First-principles data

With r2SCAN+rVV10 shifted to the HSE06 gap, we obtain for C12H26Cl2N2O4Pd (P-1, triclinic) a long-wavelength refractive index of 1.68, a high-frequency dielectric constant ε∞ of 2.83, a refractive index n (λ = 589 nm) of 1.70, a Δn (long-wavelength limit) of 0.093, a Δn at 589 nm of 0.104 and an Abbe number Vd of 46.
Calculations on the Li_i defect in niobium-oxygen glass (28.6 at.% Nb and 71.4 at.% O) (mean over sites) with DFT-r2SCAN (remark: the same calculation in HSE06 failed its lab check; a learned potential made the glass) yield a (+1/0) thermodynamic transition level above the valence band edge of 3.10 eV.
Calculations on Be3MgSe4 (P-43m, cubic) with DFT (LDA) yield an electron effective mass of 0.40 m_0.
With r2SCAN+rVV10, we obtain for MoBiSbSe5 (R3m, rhombohedral) a maximum magnetic moment on an individual atom of 0.81 Bohr magnetons, a magnetization of 0.00 T, a magnitude of the spin polarisation of the Fermi-level density of states of 0.00 % and an energy gain of the FM state over the most stable alternative spin configuration of -10 meV per magnetic atom.